With rev-vdW-DF2, we obtain for a sheet of monoclinic ZrSn2S6 [C2/m, monoclinic] (2L) an energy of cleavage of 0.3 J/m^2.

With HSE06 hybrid DFT, we obtain for FeMoO4 [P2/c] an electronic band gap at the HSE06 level of 1.49 eV.